- strontium calcium silver arsenide SrCaAg2As2 (P-3m1, No. 164): DFT-r2SCAN heat of formation -0.9 eV atom⁻¹
- Ca2Mg4SSe5 (P-1, No. 2): DFT-PBEsol static k value 19
- YVO4 (yttrium vanadate) (Cmcm, No. 63), F substituting for O, Wyckoff site 8f, x = 0, y = 0.26, z = 0.06, optimal growth conditions for forming this defect: r2SCAN with HSE06 band edges (remark: further charges may be stable) E_f(q = +1, E_F = E_VBM) -2.26 eV, E_f(q = 0, E_F = E_VBM) 1.22 eV
- RbAsF6 (rubidium hexafluoroarsenate(V)) (R-3, No. 148), positive charge carriers (holes): HSE06 with spin–orbit coupling (remark: The holes are so heavy that they may hop rather than move in bands, which the calculation assumes) max. power factor/τ (T = 300 K) 6.3 ×10¹⁰ W/(m K² s), max. power factor/τ (T = 600 K) 6.6 ×10¹⁰ W/(m K² s), max. power factor/τ (T = 900 K) 5.9 ×10¹⁰ W/(m K² s)
- cerium tantalum oxide CeTa3O9 (C2/m, No. 12): r2SCAN+U shifted to the HSE06 gap principal refractive index at 589 nm (40° from a) 2.16, refractive index at 589 nm at 37° to the c axis 2.20, index of refraction along b at a wavelength of 589 nm 2.26
- MgO(100) [Fm-3m]/As2Se3(010) [P21/c] heterojunction: r2SCAN+rVV10 with HSE06 band edges VBM of MgO relative to As2Se3 -0.78 eV, CBM of MgO relative to As2Se3 3.95 eV
- ScV2Ga4 intermetallic (I4/mmm, No. 139): MACE-MPA-0 (machine-learned potential) heat of formation -0.4 eV atom⁻¹
- Mo5CuAl2 (P-4m2), neutral Mo vacancy (next to 4 Al, 2 Cu and 8 Mo), 32-atom cell: BEEF-vdW N(E) within ~0.4 eV of E_F 0.655 states/eV per atom
- scandium aluminum nitride Sc3AlN (Pm-3m, No. 221): PET-OMAD-S (machine-learned potential) (remark: without LO-TO splitting) ω_max(Γ) 509 1/cm
- Mg2Zn3Te2O3 (P1): DFT-HSE06 computed energy band gap 1.5 eV
- Sr4Zr3TiO12 (P-1), Tb on Sr's site, site 2i at 0.5 0.98 0.74, in the growth that favours it most: r2SCAN with HSE06 band edges (remark: further charges may be stable) E_f(q = +1, E_F = E_VBM) -3.67 eV
- a-Hf0.9Zn0.1O1.16N0.5 in contact with 4H-SiC: dielectric-dependent PBE0 (remark: a learned potential made the glass) computed insulator band gap 4.311 eV